Computed values

r2SCAN+U run on Mn₃TeO₈ in Cmc2₁ finished: m*_DOS (electrons) = 7.5 m0, effective conduction band density of states (300 K) = 5.2e+20 per cm³, spacing of the two lowest conduction bands in the spin channel of the CBM = 0.00 eV, effective hole mass = 5.7 m0, valence-band density-of-states effective mass = 5.6 m0, valence-band effective DOS at room temperature = 3.3e+20 per cm³
r2SCAN run on praseodymium cuprate in Cmce finished: m*_DOS (electrons) = 3.9 m0, effective conduction band density of states (300 K) = 2e+20 per cm³, spacing of the two lowest conduction bands in the spin channel of the CBM = 2.75 eV, effective hole mass = 1.5 m0, valence-band density-of-states effective mass = 5.4 m0, valence-band effective DOS at room temperature = 3.1e+20 per cm³
r2SCAN run on SrSn2F6 in C2/c finished: m*_DOS (electrons) = 1.9 m0, effective conduction band density of states (300 K) = 6.5e+19 per cm³, splitting between the lowest and second-lowest conduction bands = 0.37 eV, effective hole mass = 2.6 m0, valence-band density-of-states effective mass = 4.5 m0, valence-band effective DOS at room temperature = 2.4e+20 per cm³
r2SCAN+rVV10 run on BaSnS2 in P21/m finished: m*_DOS (electrons) = 1.3 m0, effective conduction band density of states (300 K) = 3.9e+19 per cm³, splitting between the lowest and second-lowest conduction bands = 0.18 eV, effective hole mass = 0.95 m0, valence-band density-of-states effective mass = 1.9 m0, valence-band effective DOS at room temperature = 6.5e+19 per cm³
r2SCAN run on CrAcO₄Cl in C2/m finished: m*_DOS (electrons) = 5.1 m0, effective conduction band density of states (300 K) = 2.9e+20 per cm³, splitting between the lowest and second-lowest conduction bands = 0.01 eV, effective hole mass = 2.1 m0, valence-band density-of-states effective mass = 10 m0, valence-band effective DOS at room temperature = 8.3e+20 per cm³
r2SCAN run on calcium gallium nitride Ca₃GaN₃ in P2₁/c finished: m*_DOS (electrons) = 0.31 m0, effective conduction band density of states (300 K) = 4.4e+18 per cm³, splitting between the lowest and second-lowest conduction bands = 0.52 eV, effective hole mass = 4.8 m0, valence-band density-of-states effective mass = 8.6 m0, valence-band effective DOS at room temperature = 6.3e+20 per cm³
r2SCAN+rVV10 run on Rb3La2SmTe6 in C2/m finished: m*_DOS (electrons) = 1.4 m0, effective conduction band density of states (300 K) = 4.2e+19 per cm³, splitting between the lowest and second-lowest conduction bands = 0.16 eV, effective hole mass = 0.71 m0, valence-band density-of-states effective mass = 1.3 m0, valence-band effective DOS at room temperature = 3.8e+19 per cm³
r2SCAN+U run on Co₂GeO₃ in P1̄ finished: m*_DOS (electrons) = 3.6 m0, effective conduction band density of states (300 K) = 1.7e+20 per cm³, spacing of the two lowest conduction bands in the spin channel of the CBM = 0.13 eV, effective hole mass = 1.7 m0, valence-band density-of-states effective mass = 2.3 m0, valence-band effective DOS at room temperature = 9e+19 per cm³
r2SCAN run on Na8ZrSi6O18 in R-3m finished: m*_DOS (electrons) = 0.53 m0, effective conduction band density of states (300 K) = 9.7e+18 per cm³, splitting between the lowest and second-lowest conduction bands = 0.41 eV, effective hole mass = 13 m0, valence-band density-of-states effective mass = 21 m0, valence-band effective DOS at room temperature = 2.4e+21 per cm³
r2SCAN run on magnesium hafnium oxide Mg₂HfO₄ in C2/m finished: m*_DOS (electrons) = 0.58 m0, effective conduction band density of states (300 K) = 1.1e+19 per cm³, splitting between the lowest and second-lowest conduction bands = 1.18 eV, effective hole mass = 1.1 m0, valence-band density-of-states effective mass = 1.6 m0, valence-band effective DOS at room temperature = 5.3e+19 per cm³
r2SCAN+rVV10 run on rubidium calcium zinc chloride RbCaZnCl₅ in C2/c finished: m*_DOS (electrons) = 0.49 m0, effective conduction band density of states (300 K) = 8.5e+18 per cm³, splitting between the lowest and second-lowest conduction bands = 0.90 eV, effective hole mass = 4.8 m0, valence-band density-of-states effective mass = 4.8 m0, valence-band effective DOS at room temperature = 2.6e+20 per cm³
r2SCAN run on Rh₂Se₃O₉ in P6₃/m finished: m*_DOS (electrons) = 5.3 m0, effective conduction band density of states (300 K) = 3e+20 per cm³, splitting between the lowest and second-lowest conduction bands = 0.04 eV, effective hole mass = 4.1 m0, valence-band density-of-states effective mass = 14 m0, valence-band effective DOS at room temperature = 1.3e+21 per cm³
r2SCAN+rVV10 run on thallium terbium telluride TlTbTe₂ in R3̄m finished: m*_DOS (electrons) = 2.8 m0, effective conduction band density of states (300 K) = 1.2e+20 per cm³, splitting between the lowest and second-lowest conduction bands = 0.59 eV, effective hole mass = 0.22 m0, valence-band density-of-states effective mass = 0.21 m0, valence-band effective DOS at room temperature = 2.5e+18 per cm³
r2SCAN+rVV10 run on DyH₂Br in R3̄m finished: m*_DOS (electrons) = 2.6 m0, effective conduction band density of states (300 K) = 1.1e+20 per cm³, splitting between the lowest and second-lowest conduction bands = 0.40 eV, effective hole mass = 0.27 m0, valence-band density-of-states effective mass = 0.65 m0, valence-band effective DOS at room temperature = 1.3e+19 per cm³
r2SCAN run on lanthanum yttrium niobium oxide La₇Y₅Nb₄O₂₈ in Pm finished: m*_DOS (electrons) = 2.4 m0, effective conduction band density of states (300 K) = 9.3e+19 per cm³, splitting between the lowest and second-lowest conduction bands = 0.02 eV, effective hole mass = 2.2 m0, valence-band density-of-states effective mass = 2.8 m0, valence-band effective DOS at room temperature = 1.2e+20 per cm³
r2SCAN+rVV10 run on NaSr2BiO in P4/mmm finished: m*_DOS (electrons) = 0.20 m0, effective conduction band density of states (300 K) = 2.2e+18 per cm³, splitting between the lowest and second-lowest conduction bands = 1.00 eV, effective hole mass = 0.16 m0, valence-band density-of-states effective mass = 0.28 m0, valence-band effective DOS at room temperature = 3.8e+18 per cm³
r2SCAN+rVV10 run on Ba₃PN in Pmc2₁ finished: m*_DOS (electrons) = 0.56 m0, effective conduction band density of states (300 K) = 1.1e+19 per cm³, splitting between the lowest and second-lowest conduction bands = 0.12 eV, effective hole mass = 1.9 m0, valence-band density-of-states effective mass = 5.1 m0, valence-band effective DOS at room temperature = 2.8e+20 per cm³
r2SCAN+U run on iron(III) molybdate in P1̄ finished: m*_DOS (electrons) = 13 m0, effective conduction band density of states (300 K) = 1.1e+21 per cm³, spacing of the two lowest conduction bands in the spin channel of the CBM = 0.04 eV, effective hole mass = 32 m0, valence-band density-of-states effective mass = 9.5 m0, valence-band effective DOS at room temperature = 7.4e+20 per cm³
r2SCAN+rVV10 run on Gd₁₀C₄Cl₁₇ in P1̄ finished: m*_DOS (electrons) = 4.3 m0, effective conduction band density of states (300 K) = 2.2e+20 per cm³, spacing of the two lowest conduction bands in the spin channel of the CBM = 0.10 eV, effective hole mass = 26 m0, valence-band density-of-states effective mass = 9.0 m0, valence-band effective DOS at room temperature = 6.8e+20 per cm³
r2SCAN+rVV10 run on Tl2Sr3I8 in C2/m finished: m*_DOS (electrons) = 0.74 m0, effective conduction band density of states (300 K) = 1.6e+19 per cm³, splitting between the lowest and second-lowest conduction bands = 0.13 eV, effective hole mass = 2.9 m0, valence-band density-of-states effective mass = 4.2 m0, valence-band effective DOS at room temperature = 2.2e+20 per cm³
r2SCAN run on sodium neptunium oxide NaNpO₄ in Cmmm finished: m*_DOS (electrons) = 23 m0, effective conduction band density of states (300 K) = 2.8e+21 per cm³, splitting between the lowest and second-lowest conduction bands = 0.00 eV, effective hole mass = 4.3 m0, valence-band density-of-states effective mass = 5.5 m0, valence-band effective DOS at room temperature = 3.2e+20 per cm³
r2SCAN+rVV10 run on Li₂AtBr in P3m1 finished: m*_DOS (electrons) = 0.33 m0, effective conduction band density of states (300 K) = 4.8e+18 per cm³, splitting between the lowest and second-lowest conduction bands = 1.84 eV, effective hole mass = 1.3 m0, valence-band density-of-states effective mass = 3.7 m0, valence-band effective DOS at room temperature = 1.8e+20 per cm³
r2SCAN run on PtPO₅H in P1̄ finished: m*_DOS (electrons) = 2.7 m0, effective conduction band density of states (300 K) = 1.1e+20 per cm³, splitting between the lowest and second-lowest conduction bands = 0.25 eV, effective hole mass = 2.6 m0, valence-band density-of-states effective mass = 8.8 m0, valence-band effective DOS at room temperature = 6.5e+20 per cm³
r2SCAN+rVV10 run on C6H11AlCl2O in P-1 finished: m*_DOS (electrons) = 2.9 m0, effective conduction band density of states (300 K) = 1.3e+20 per cm³, splitting between the lowest and second-lowest conduction bands = 0.32 eV, effective hole mass = 4.9 m0, valence-band density-of-states effective mass = 9.3 m0, valence-band effective DOS at room temperature = 7.1e+20 per cm³